DFT results

| compound | symmetry | theory | remark | total energy with respect to the Pnma structure [meV/atom] |
|---|---|---|---|---|
| cubic HfSi | Fm3̄m | HSE06 | doubtful: it includes the strain energy of another functional's geometry | 273.2 |